DFT results

We ran DFT-r2SCAN on Mn2RhPt [I4/mmm, tetragonal] and found that its reflectivity for light of wavelength 450 nm is 64 %, its reflectivity for light of wavelength 550 nm is 65 %, its reflectivity for light of wavelength 633 nm is 60 % and its reflectivity for light of wavelength 650 nm is 59 %.

When the Cl self-interstitial (Cl_i) in ordered MgBr0.5Cl1.5 [R-3m, rhombohedral] is calculated with r²SCAN+rVV10 with HSE06 band edges, the 0–0 transition energy for electron capture starting from charge state 0 is 4.01 eV, the relaxation energy E_rel (electron capture, initial charge 0) is 1.77 eV, the free-to-bound emission peak (radiative electron capture, initial q = 0) is 2.23 eV and the PL band width W(300 K) for electron capture by the 0 state is 0.77 eV.

We ran AM05 on Ni3In [P63/mmc, hexagonal] (+4.5% (0001) biaxial strain) and found that its magnetic moment per atom is 0.1 μ_B/atom.

We ran PBEsol+DMFT on Sc3CoAu2 [P4/mmm] and found that its max. long-lived d moment (PM state) is 0.335 Bohr magnetons, its maximum instantaneous local moment of a d shell is 1.458 Bohr magnetons and its quasi-particle mass in units of the bare band mass is 1.201.

When an Al5C3N (0001) (P63/mmc)/NiPS3 (001) (C2/m) junction is calculated with r²SCAN+rVV10, the W_sep is 0.552 J/m^2, the shortest distance across the interface is 2.72 Å and the interfacial dipole is -0.369 eV.

When BiAlCl6 [R-3] is calculated with DFT-PBEsol, the ΔE_f is -1.3 eV atom⁻¹.

We ran DFT-r2SCAN on Hf2TiAlC [P4/mmm] and found that its EFG tensor eigenvalue V_zz for Hf is -54.4 ×10²¹ V/m², its hafnium electric field gradient (EFG) asymmetry parameter is 0.00, its Hf quadrupolar coupling magnitude is 4431 MHz, its highest nuclear quadrupole resonance frequency of hafnium is 950 MHz, its EFG tensor eigenvalue V_zz for Ti is -13.8 ×10²¹ V/m² and its titanium electric field gradient (EFG) asymmetry parameter is 0.00.

When LaCo4Si4 [I4/m, tetragonal] is calculated with DFT-r2SCAN, the number of electrons in occupied 3p states per Si atom is 2.8 and the occupied Si 3p band center relative to the Fermi level is -4.28 eV.

We ran SevenNet-0 (machine-learned potential) on Y2CoMnCSi2 [Cm] and found that its wavenumber of the lowest-lying optical phonon at the Brillouin zone centre (negative if imaginary) is 122.8 cm⁻¹.

We ran DFT-r2SCAN on NdMnSbO [P4/nmm, tetragonal] (remark: 4f levels left out) and found that its energy above the ground-state hull is 0.0 meV atom⁻¹, its volumetric mass density is 6.68 g/cm³, its total mag. moment w/o 4f contribution is 0.00 μB per formula unit and its ΔH_f (incl. SOC) is -1.923 eV atom⁻¹.

When VO2Cl [Pnma] (gap: HSE06, wavelength: 589, thickness: 500) is calculated with r²SCAN+rVV10 with independent particles and HSE06's gap, at 589 nm, the refractive index at 589 nm (for photon energies below the direct gap) is 2.31 and the Δn at 589 nm (for hν < direct E_g) is 0.251.

We ran DD-RSH-CAM on Mo substituting for Ti (Mo_Ti) in anatase titanium dioxide (remark: further charges may be stable) and found that its transition level ε(2+/1+) measured from the VBM is 3.04 eV and its transition level ε(2+/1+) measured down from the CBM is 1.61 eV.

When PbS (lead(II) sulfide) [P63mc, hexagonal] (+1% (0001) biaxial strain) is calculated with GLLB-SC, the harmonic average of the effective mass of holes over crystal directions is 0.558 m_e. Measurements on unstrained PbS (Fm-3m) find a hole mass of 0.1 m_e (approximate).

We ran DFT-r2SCAN on Rh2CuZn [C2/m, monoclinic] and found that its Rh 4d PDOS at E_F (states/eV/Rh atom) is 1.30, its Cu 3d PDOS at E_F (states/eV/Cu atom) is 0.32 and its Zn 3d PDOS at E_F (states/eV/Zn atom) is 0.023.

When ScCuAl4Ge2 [R-3m] (+1.2% shear strain between [0001] and [11-20]) is calculated with vdW-DF2, the mean density of states in a window of roughly ±0.2 eV centred on E_F is 0.208 states/eV per atom.

When Cs2TlF6 [Fm-3m, cubic] is calculated with DFT-r2SCAN (remark: the magnetic order is undecided), the magnetic moment per atom is 0.1 μ_B/atom.

When Nb5C2 [C2/c, monoclinic] is calculated with DFT-r2SCAN, the bulk modulus B is 221 GPa.

When 1T-tin diselenide [P-3m1, trigonal] (at a temperature of 300 K) is calculated with r²SCAN+rVV10, the median MFP of heat-carrying phonons is 31 nm, the v_median of heat-carrying phonons is 2.3 km s⁻¹ and the median τ_ph (heat carriers) is 11 ps.

When ZrTiIr4Cu2 [P4/mmm] (1 + 1 superlattice) is calculated with vdW-DF-cx (remark: doubtful: the average over energy may be far from the value at the Fermi level itself, and can even change the other way), the mean density of states in a window of roughly ±0.4 eV centred on E_F is 0.721 states/eV per atom.

We ran r²SCAN+rVV10 on Ca8As3PI4 [R-3m, rhombohedral] and found that its EFG tensor eigenvalue V_zz for As is 3.12 ×10²¹ V/m², its arsenic electric field gradient (EFG) asymmetry parameter is 0.27, its As quadrupolar coupling magnitude is 23.5 MHz, its highest nuclear quadrupole resonance frequency of arsenic is 11.9 MHz, its EFG tensor eigenvalue V_zz for P is 1.33 ×10²¹ V/m² and its phosphorus electric field gradient (EFG) asymmetry parameter is 0.00.

When a Bi4Se3 (0001) (R-3m)/TiO2 (101) (I41/amd) junction is calculated with r²SCAN+rVV10 (remark: this method failed a lab check: work of separation), the W_sep is 0.31 J/m^2.

We ran DFT-HSE06 on a Ga monovacancy (V_Ga) in chalcopyrite copper gallium sulfide [I-42d, tetragonal] (remark: further charges may be stable) and found that its transition level ε(0/1−) measured from the VBM is 0.40 eV, its transition level ε(0/1−) measured down from the CBM is 1.75 eV, its transition level ε(1−/2−) measured from the VBM is 0.87 eV, its transition level ε(1−/2−) measured down from the CBM is 1.28 eV, its transition level ε(2−/3−) measured from the VBM is 1.28 eV and its transition level ε(2−/3−) measured down from the CBM is 0.86 eV.

When an AlN (11-20) (P63mc)/IrF3 (01-12) (R-3c) junction is calculated with r²SCAN+rVV10, the W_sep is 2.34 J/m^2, the shortest distance across the interface is 1.80 Å and the interfacial dipole is -1.57 eV.

We ran DFT-r2SCAN on LiSrVF6 [P-31c, trigonal] and found that its shear modulus G is 25 GPa and its E is 66 GPa.

We ran DFT-r2SCAN on ScNb2Pt9 [P4/mmm, tetragonal] and found that its ρλ product along the least favorable axis is 57.3 ×10⁻¹⁶ Ω m².

We ran DFT-r2SCAN on a neutral Se vacancy in sulvanite Cu3NbSe4 [P-43m] (Se-rich) and found that its unrelaxed formation energy E_f is 4.18 eV and its change in total magnetic moment is 0.0 Bohr magnetons.

We ran r²SCAN+rVV10 on La5PdSe4 [I4/mmm] and found that its wavelength of the dip in reflectivity is 410 nm and its reflectance at the local minimum of the reflection spectrum is 21 %.

When ordered Rb0.5K0.5Te [P-62m, hexagonal] is calculated with r²SCAN+rVV10, the K quadrupolar coupling magnitude is 0.029 MHz and the highest nuclear quadrupole resonance frequency of potassium is 0.016 MHz.

When Ti2MoGe2Si4 [C222, orthorhombic] is calculated with PET-OMat-S (machine-learned potential), the V/N is 15 Å3/atom.

When As8Te3 [R-3m] is calculated with r²SCAN+rVV10, the ρλ product along the least favorable axis is 163 ×10⁻¹⁶ Ω m².

We ran MACE-MPA-0 (machine-learned potential) on HfV2N [P4/nmm] and found that its V/N is 13 Å3/atom.

When CeHCl5 [C2/c, monoclinic] is calculated with r²SCAN+rVV10, the number of electrons in occupied 5d states per Ce atom is 1.9, the number of electrons in occupied 4f states per Ce atom is 1.0, the cerium 4f band centre (filled states only, valence band top at zero) is -0.64 eV, the number of electrons in occupied 1s states per H atom is 0.5, the hydrogen 1s band centre (filled states only, valence band top at zero) is -4.95 eV and the number of electrons in occupied 3p states per Cl atom is 5.3.